Simulation summary

v2-sregTM run on VHfTaTe6 (R3) (remark: another spin order may be lower) finished: magnetic moment = 1.95 μB per formula unit
r2SCAN+rVV10 run on Ga2MgGeN4 (No. 31) finished: magnetic moment = 0.00 μB per formula unit
r2SCAN run on NiLi6H8 (No. 225) finished: magnetic moment = 0.00 μB per formula unit
r2SCAN+rVV10 run on tetragonal Na3SbS4 finished: magnetic moment = 0.00 μB per formula unit